{"formula": "Cu4Al", "sg": "P213", "case": "(210) surface", "xc": "r2SCAN", "surface formation energy [J m-2]": 1.80}
{"formula": "Hf1 Ti1 Zn1", "sg": "#107", "xc": "r2SCAN", "remark": "metallic, and in good metals electrons carry most of the heat", "bulk/shear modulus ratio": 1.88, "vl [km/s]": 4.73, "shear sound velocity [km/s]": 2.64, "mean sound velocity vm [km/s]": 2.94, "T_Debye [K]": 335, "κph,min [W/m·K]": 0.82}
{"formula": "pyrite-type SiN2", "case": "P atom occupying a N lattice site (P_N)", "xc": "HSE06", "(+2/+1) CTL above the VBM [eV]": 0.09, "(+2/+1) CTL below the CBM [eV]": 6.64, "(+1/0) CTL above the VBM [eV]": 0.60, "(+1/0) CTL below the CBM [eV]": 6.13}
{"formula": "Ga2 Pd1 Rh3", "sg": "#26", "xc": "r2SCAN", "interband imaginary permittivity ε″ at 3 eV": 12, "interband imaginary permittivity ε″ at 5 eV": 6.3}
{"formula": "HgPu2Br6", "sg": "C2/m", "xc": "r2SCAN+rVV10", "electron effective mass for density of states calculations [m₀]": 20, "conduction-band effective DOS at 300 K [cm⁻³]": 2.3e+21, "energy offset of the next same-spin conduction band [eV]": 0.04, "hole mass [m₀]": 3.9, "hole DOS mass mdh [m₀]": 2.8, "effective DOS Nv (T = 300 K) [cm⁻³]": 1.2e+20}
{"formula": "La1 Pd1 Pt2 Sn3 Y2", "sg": "#38", "xc": "r2SCAN", "DOS at the Fermi level [per eV per atom]": 0.31}
{"formula": "Rb2Sb2Se3S", "sg": "P1", "xc": "r2SCAN+rVV10", "11 component of the elastic stiffness tensor in Voigt notation [GPa]": 29.0, "12 component of the elastic stiffness tensor in Voigt notation [GPa]": 7.0, "13 component of the elastic stiffness tensor in Voigt notation [GPa]": 8.4, "22 component of the elastic stiffness tensor in Voigt notation [GPa]": 29.6, "23 component of the elastic stiffness tensor in Voigt notation [GPa]": 9.6, "33 component of the elastic stiffness tensor in Voigt notation [GPa]": 54.2}
{"formula": "Au1 Pt1 Zn4", "sg": "#12", "xc": "r2SCAN", "DOS at the Fermi level (SOC included) [per eV per atom]": 0.30}